Calculated properties

formula, space group, system, theory, remark, result
monoclinic AgCdAlTe₃, Cm, n-type carriers, r2SCAN with spin–orbit coupling, "The undoped crystal's own electrons and holes change the coefficient by 10 μV/K or more up to 10¹⁸ per cm³ at 900 K, and the second set's often at heavier doping and lower temperature too. Those values hang on the gap, and on giving electrons and holes the same relaxation time. r2SCAN usually makes a gap too narrow. HSE06 gives these bands a gap of 1.22 eV", "S (300 K, doping 1e+18 cm⁻³) -240 μV/K; S (300 K, doping 1e+19 cm⁻³) -90 μV/K; S (300 K, doping 1e+20 cm⁻³) -73 μV/K"
Bi2MoO6, Pca21, electrons, HSE06 with spin–orbit coupling, -, "S (300 K, doping 1e+18 cm⁻³) -573 μV/K; S (300 K, doping 1e+19 cm⁻³) -377 μV/K; S (300 K, doping 1e+20 cm⁻³) -197 μV/K; S (300 K, doping 1e+21 cm⁻³) -64 μV/K"